Computed values

Cs2SCl4Br2 (No. 139); r²SCAN; mean atomic volume 31.9 Å^3/atom
Ta2VW5 (No. 139); r²SCAN; V quadrupolar coupling constant CQ (absolute value) 0.733 MHz; highest pure quadrupole resonance frequency of vanadium 0.157 MHz
Nb3Ru (Fm-3m), at 5 GPa; AM05; min. optical phonon freq. at Γ (imag. as negative) 205.2 1/cm
KBa3IrO6 (No. 167); r²SCAN; formation energy relative to the convex hull 0.0 meV/atom; E_coh 5.03 eV/atom; density 6.59 g/cm3; formation enthalpy with spin-orbit coupling -2.211 eV/atom